Calculated properties

monoclinic BaS₈ (space group C2) by r2SCAN, from the elastic constants → longitudinal sound speed of a polycrystal 3.05 km/s, shear sound speed of a polycrystal 1.66 km/s, Debye temperature from the elastic constants 177 K